We ran PET-OMat-S (machine-learned potential) on monoclinic NaTlIn2Cl4 in P2/m, no. 10 and found that its conventional cell volume (8 atoms) is 252.0 Å³ and its volume per atom is 31.50 Å³. When kotoite (magnesium orthoborate) is calculated with PBEsol, the conventional cell volume (Z = 2) is 204.6 Å³. We ran HISS on rhombohedral Ga3BP4 in R3m, no. 160 and found that its conventional cell volume (hexagonal axes) is 428.3 Å³, its number of formula units Z is 3 and its volume per atom is 17.84 Å³. We ran HSE06 on orthorhombic In2LaPt in Cmcm, no. 63 and found that its conventional cell volume (Z = 4) is 379.5 Å³. When HfMoCu in P4/nmm is calculated with r2SCAN, the conventional cell volume (6 atoms) is 96.69 Å³. We ran r2SCAN on SrCaPd2Sn4 in Amm2 and found that its conventional cell volume (16 atoms) is 388.3 Å³. We ran r2SCAN+rVV10 on Cs3RbPb2Sn2 in Ibca and found that its conventional cell volume is 2870 Å³ and its number of atoms in the cell is 64. When tetragonal CrPt6Ga in P4/mmm, no. 123 is calculated with r2SCAN, the conventional cell volume is 119.4 Å³, the number of atoms in the cell is 8 and the volume per atom is 14.92 Å³.